Simulation summary

AgTl₂I₃ [R-3, #148] was studied in r²SCAN+rVV10, where its total magnetic moment per formula unit equals 0.00 μB. AgPtTi [P2/m, #10] was studied in PBEsol (remark: another spin order may be lower), where its total magnetic moment per formula unit equals 0.62 μB. Within r²SCAN+rVV10, RuLaSi [P4/nmm, #129] is found to have a total magnetic moment per formula unit of 0.00 μB. Within PBEsol, kamiokite (Mo₃Fe₂O₈) (remark: in its own antiferromagnetic order) is found to have a total magnetic moment per formula unit of 0.00 μB. FePt4CuGa2 [P4/mmm] was studied in r2SCAN, where its total magnetic moment per formula unit equals 3.5 μB. MgNiO2 [R-3m] was studied in r²SCAN+U, where its total magnetic moment per formula unit equals 0.00 μB. Within r²SCAN+rVV10, Sn₆HgAu₁₂ [R-3, #148] is found to have a total magnetic moment per formula unit of 0.00 μB. Within r2SCAN, Al₄Th₃ [Immm, #71] is found to have a total magnetic moment per formula unit of 1.11 μB.